Calculated properties

With r2SCAN+rVV10, we obtain for BaSn2S4 in Pnma a B of 28.6 GPa.

Calculations on In2W3O12 in Pbcn with DFT-r2SCAN yield a B of 29.1 GPa.